Q: What does DFT (r2SCAN) give for the Y-Mg-In compound Y2MgIn2 [P4/mbm]?
A: The E_f is -0.53 eV atom⁻¹.

Q: What does r2SCAN+rVV10 shifted to the HSE06 gap give for PdSnS4 (palladium tin sulfide) [C2/m]?
A: The n(0) is 3.49, the electronic contribution to the dielectric constant is 12.2, the index of refraction at 589 nm is 4.76, the birefringence Δn at long wavelengths is 0.272, the optical birefringence at 589 nm is 0.435 and the direct absorption edge (α = 1 μm⁻¹) is 1.68 eV.

Task: estimate the HSE06@PBE result for hexagonal Li3P [P63/mmc].
Answer: computed smallest direct gap 2.848 eV

Q: What does r2SCAN+U give for FrCuVF6 [Imma]?
A: The Fr-site Vzz is 6.94 ×10²¹ V/m², the asymmetry parameter η of the Fr EFG tensor is 0.25, the Cu-site Vzz is 27.4 ×10²¹ V/m², the asymmetry parameter η of the Cu EFG tensor is 0.03, the Cu quadrupolar coupling constant CQ (absolute value) is 146 MHz and the frequency of the uppermost Cu NQR line is 72.9 MHz.

Task: estimate the DFT (r2SCAN) result for La2Ir3PtSb4 (lanthanum iridium platinum antimonide) [P-4m2].
Answer: reflectance at 450 nm 40 %, reflectance at 550 nm 39 %, reflectance at 633 nm 41 % and reflectance at 650 nm 42 %

Task: estimate the r2SCAN with spin–orbit coupling result for Ag2CdGeS4 [Pmn21] (remark: The undoped crystal's own electrons and holes change the coefficient by 10 μV/K or more up to 10¹⁸ per cm³ at 900 K, and the second set's often at heavier doping and lower temperature too. Those values hang on the gap, and on giving electrons and holes the same relaxation time. r2SCAN usually makes a gap too narrow. HSE06 gives these bands a gap of 1.75 eV).
Answer: undoped electrical conductivity over relaxation time along the a axis at 600 K 0.00018 ×10¹⁸ per Ω m s, undoped electrical conductivity over relaxation time along the a axis at 900 K 0.011 ×10¹⁸ per Ω m s, intrinsic σ/τ along b at 600 K 0.00013 ×10¹⁸ per Ω m s, intrinsic σ/τ along b at 900 K 0.0084 ×10¹⁸ per Ω m s, c-axis electrical conductivity per relaxation time σ/τ of the undoped material at 600 K 0.00014 ×10¹⁸ per Ω m s and c-axis electrical conductivity per relaxation time σ/τ of the undoped material at 900 K 0.0088 ×10¹⁸ per Ω m s

Q: What does DFT (r2SCAN) give for the (01-12) surface of Be7Al2C2N4 [R-3c]?
A: The surface energy per unit area is 2.17 J/m².

Q: What does r2SCAN+rVV10 with HSE06 band edges give for monolayer WSeTe stacked on monolayer PtTeS (remark: unreliable, as it has next to no gap)?
A: The conduction band offset of WSeTe with respect to PtTeS is 1.57 eV.